According to r2SCAN, NbSiSb (P4/nmm) has a unit cell volume (6 atoms) of 109.7 Å³.
According to r2SCAN, Al2Si2O7 (C2/c) has a cell volume V (Z = 4) of 462.9 Å³.
According to LDA, TaVS5 (Pmm2) has a unit cell volume (Z = 2) of 278.5 Å³ and a volume per atom of 19.89 Å³.
At the r2SCAN level, SnGe5Si2 (Amm2) shows a cell volume of 376.4 Å³, a number of formula units Z of 2 and a volume per atom of 23.52 Å³.
At the r2SCAN+rVV10 level, KBa4Sb3O (I4/mcm) shows a cell volume V (36 atoms) of 1293 Å³ and a volume per atom of 35.92 Å³.
At the PBEsol level, AgAu5Cu (Imm2) shows a cell volume V of 227.2 Å³ and a number of formula units Z of 2.
According to HSE06, Co4Al3Si (Im-3m) (remark: doubtful) has a cell volume V of 177.6 Å³, a number of formula units Z of 2 and a volume per atom of 11.10 Å³.
According to MACE-MPA-0 (machine-learned potential), Sr2CaIrS6 (P21/c) has a unit-cell volume (Z = 2) of 463.6 Å³.
At the r2SCAN+rVV10 level, BaCdBi (P-6m2) shows a unit cell volume (3 atoms) of 106.9 Å³.
At the r2SCAN level, SnSb3 (R-3m) shows a cell volume (hexagonal axes) of 740.4 Å³ and a number of atoms in the cell of 24.
According to PBEsol, ZrSi4C5 (R3m) has a conventional cell volume (hexagonal axes, Z = 3) of 343.2 Å³.
According to PBEsol, GdAl2Si2 (P-3m1) has a volume of the unit cell (Z = 1) of 99.07 Å³.
At the SevenNet-l3i5 (machine-learned potential) level, BC8 silicon shows a unit cell volume of 295.2 Å³, a number of atoms in the cell of 16 and a volume per atom of 18.45 Å³.
At the AM05 level, Au3Ag2Sn (C2/m) shows a volume of the conventional unit cell of 213.7 Å³, a number of formula units Z of 2 and a volume per atom of 17.81 Å³.
At the r2SCAN+rVV10 level, Mn(O2)F4 (P-1) shows a volume of the conventional unit cell of 87.85 Å³ and a number of atoms in the cell of 7.
At the r2SCAN level, HfTi2InC (P4/mmm) shows a unit cell volume of 81.30 Å³ and a number of atoms in the cell of 5.
According to r2SCAN, Ag2TcF6 (P42/mnm) has a volume of the conventional unit cell (18 atoms) of 287.1 Å³.
At the r2SCAN+rVV10 level, MgAg3Sn (Cmcm) shows a unit cell volume (20 atoms) of 371.6 Å³.
According to r2SCAN, Zr5ZnSn3 (P63/mcm) has a unit cell volume (Z = 2) of 383.8 Å³.
According to PBE, TiRuO3 (R-3) has a volume of the unit cell (hexagonal axes, 30 atoms) of 316.4 Å³.
At the PBEsol level, WRu3 (Pm-3m) shows a unit cell volume of 55.62 Å³ and a number of atoms in the cell of 4.
According to r2SCAN, Pd4SiGe3 (Pm) has a volume of the unit cell of 126.5 Å³ and a number of formula units Z of 1.
At the r2SCAN+U level, RuVF8 (P-1) shows a cell volume of 128.2 Å³ and a number of formula units Z of 1.
According to r2SCAN, Ti3C2 (P-3m1) has a unit cell volume of 60.35 Å³ and a number of formula units Z of 1.
According to r2SCAN, IrRh3 (I4/mmm) has a unit-cell volume (8 atoms) of 110.6 Å³.
According to MACE-MPA-0 (machine-learned potential), Cu4Hg2SnGeSe8 (Amm2) has a unit cell volume of 794.3 Å³, a number of atoms in the cell of 32 and a volume per atom of 24.82 Å³.
According to r2SCAN, Zr3B4 (Immm) has a unit-cell volume (14 atoms) of 169.7 Å³.
At the PET-OMat-S+D3(BJ) (machine-learned potential) level, TeAsBr (P3m1) shows a unit cell volume of 85.17 Å³ and a number of formula units Z of 1.
At the rigid-ion Morse (force field) level, ZrSiO4 (zirconium silicate) (P-4m2) shows a volume of the conventional unit cell of 64.51 Å³, a number of formula units Z of 1 and a volume per atom of 10.75 Å³.
According to PBE, Pb3SnS2Se2 (Pmmm) has a unit-cell volume of 225.0 Å³ and a number of formula units Z of 1.
At the PBEsol level, Ir2AlSi2 (P-3m1) shows a unit-cell volume (5 atoms) of 73.22 Å³.
According to GFN1-xTB (tight binding), Ge3C (P3m1) has a unit-cell volume of 74.21 Å³ and a number of formula units Z of 1.